potassium niobium oxide KNbO3 (Amm2)
functional: HSE06+BSE
exciton binding energy (lowest direct state): 0.417 eV
spectral position of the lowest-energy bright exciton: 3.915 eV
589 nm refractive index with excitonic contributions included: 2.355
expt.: refractive index 2.3

magnesium nickel fluoride MgNiF6 (R-3)
functional: r²SCAN+U
square root of the per-axis mean-square displacement (MSD) of Mg at 0 K: 0.052 Å
square root of the per-axis mean-square displacement (MSD) of Ni at 0 K: 0.036 Å
square root of the per-axis mean-square displacement (MSD) of F at 0 K: 0.061 Å